First-principles data

- TlBa2(OH)7 in C2/c: DFT-r2SCAN F_vib including zero-point energy at 50 K 152 meV atom⁻¹, F_vib including zero-point energy at 100 K 150 meV atom⁻¹, F_vib including zero-point energy at 200 K 139 meV atom⁻¹, F_vib including zero-point energy at 298 K 121 meV atom⁻¹, F_vib including zero-point energy at 600 K 38 meV atom⁻¹, F_vib including zero-point energy at 1000 K -120 meV atom⁻¹
- B8 BaO: r²SCAN+D3(BJ) mean atomic volume 20.3 Å^3/atom
- Au5Sr4Ge3 in Cm: DFT-r2SCAN density of states at the Fermi energy 0.27 per eV per atom
- NiSnB2O6 in R-3: r²SCAN+U electric field gradient (EFG) Vzz at boron nuclei 2.79 ×10²¹ V/m², B quadrupolar asymmetry parameter ηQ 0.00, magnitude of e²qQ/h at the B site 2.74 MHz, highest pure quadrupole resonance frequency of boron 1.37 MHz, electric field gradient (EFG) Vzz at oxygen nuclei -8.92 ×10²¹ V/m², O quadrupolar asymmetry parameter ηQ 0.48